Sb₂SSe₂, isolated sheet, double layer, interlayer rotation 180°, Se at the S top site by r2SCAN+D4 -> electron affinity χ 4.82 eV
ZnFeF₄ (010) surface in Cmmm, F termination above ZnFeF₂, from the bulk band edges by HSE -> surface electron affinity χ 3.07 eV
ordered BiSbSe₁.₅Te₁.₅, neutral Bi_Te defect (3-fold site) in a sheet, 20 atoms/cell by HSE (remark: doubtful) -> electron affinity χ 4.86 eV
ordered AlSb₀.₂₅As₀.₇₅ (100) surface in P4̄3m, half a plane of Al termination above 2 As, from the bulk band edges by r2SCAN+rVV10 -> surface electron affinity χ 4.65 eV
33R-SiC in R3m, (10-11) surface, ending in SiC over SiC and SiC, from the bulk band edges by r²SCAN -> surface electron affinity χ 3.65 eV [experimental value: SiC (4H, P63mc): surface electron affinity = 3.8 eV (approximate value)]
GeBi₂S₄ in R3̄m, isolated sheet, number of layers: 2 by DFT-LDA -> surface electron affinity χ 5.59 eV
Mg3ZnO4 in Pm-3m, (100) surface, ending in MgZnO2 over Mg2O2, from the bulk band edges by r²SCAN -> surface electron affinity χ 1.65 eV
Y₂MoO₆ (010) surface in C2/c, 2 O termination above 2 O, 2 O and Y, from the bulk band edges by HSE -> surface electron affinity χ 4.42 eV
MgY2Te4 in C2/m, (001) surface, 13.1 Å film by BEEF-vdW -> surface electron affinity χ 4.66 eV
Ba₃Al₂P₄ (001) surface in Pnma, Ba termination above P, from the bulk band edges by r2SCAN+rVV10 -> surface electron affinity χ 1.46 eV
CdBeTe₂ (101) surface in I4̄2d, half a plane of Te termination above Cd, from the bulk band edges by HSE -> surface electron affinity χ 2.51 eV
Bi2ZnF12 in P-1, (011) surface, ending in F over F and F, from the bulk band edges by r2SCAN+rVV10 -> surface electron affinity χ 8.38 eV